DFT results

Calculations on bismuth uranate (Bi2UO6) [P-3m1, #164] with r2SCAN meta-GGA yield a unit cell volume (9 atoms) of 125.0 Å³ and a volume per atom of 13.89 Å³.